Computed values

With r²SCAN with HSE06 band edges, we obtain for substitutional Fe in Si (in the growth that favours it most) (remark: further charges may be stable) a formation energy at the VBM for charge state 0 of 3.38 eV, a formation energy at the VBM for charge state -1 of 4.12 eV and a formation energy at the VBM for charge state -2 of 5.48 eV.

Calculations on N on the Se site in ordered Cd<sub>0.5</sub>Zn<sub>0.5</sub>Se (space group Cm, no. 8) (site 2a at 0.67 0 0.53, in the growth that favours it most) with r²SCAN+rVV10 with HSE06 band edges yield a formation energy at the VBM for charge state +1 of 3.68 eV, a formation energy at the VBM for charge state 0 of 3.11 eV and a formation energy at the VBM for charge state -1 of 3.19 eV.

Calculations on Ca on Zr's site in Ca2HfZrO6 (space group P21/c) (in the growth that favours it most) with r²SCAN with HSE06 band edges (remark: further charges may be stable) yield a formation energy at the VBM for charge state 0 of 4.47 eV, a formation energy at the VBM for charge state -1 of 4.83 eV and a formation energy at the VBM for charge state -2 of 6.19 eV.

With r²SCAN with HSE06 band edges, we obtain for a vacancy on the As sublattice in Zn<sub>2</sub>Si<sub>2</sub>SbAs<sub>3</sub> (space group C2, no. 5) (site 4c at 0.25 0.27 0.74, in the growth that favours it most) (remark: further charges may be stable) a formation energy at the VBM for charge state +1 of 1.94 eV, a formation energy at the VBM for charge state 0 of 2.70 eV, a formation energy at the VBM for charge state -1 of 2.80 eV, a formation energy at the VBM for charge state -2 of 3.83 eV and a formation energy at the VBM for charge state -3 of 5.25 eV.

With r²SCAN with HSE06 band edges, we obtain for interstitial K in KBH4 (space group P42/nmc) (in equilibrium with the phases into which the crystal would decompose) (remark: further charges may be stable) a formation energy at the VBM for charge state +1 of -4.25 eV.

With r²SCAN+rVV10 with HSE06 band edges, we obtain for Se on Te's site in pyrite-type MgTe2 (space group Pa-3) (in the growth that favours it most) a formation energy at the VBM for charge state 0 of 0.47 eV, a formation energy at the VBM for charge state -1 of 2.01 eV and a formation energy at the VBM for charge state -2 of 3.84 eV.

With r²SCAN with HSE06 band edges, we obtain for O on P's site in Sr3Al2P4 (space group C2/c) (site 8f at 0.16 0.08 0.58, in the growth that favours it most) a formation energy at the VBM for charge state +1 of 0.07 eV, a formation energy at the VBM for charge state 0 of 1.82 eV and a formation energy at the VBM for charge state -1 of 3.56 eV.

With r²SCAN with HSE06 band edges, we obtain for a vacancy on the Se sublattice in AgAlSeS (space group Cc, no. 9) (in the growth that favours it most) a formation energy at the VBM for charge state +2 of 0.46 eV, a formation energy at the VBM for charge state +1 of 2.28 eV, a formation energy at the VBM for charge state 0 of 2.14 eV, a formation energy at the VBM for charge state -1 of 4.34 eV and a formation energy at the VBM for charge state -2 of 7.10 eV.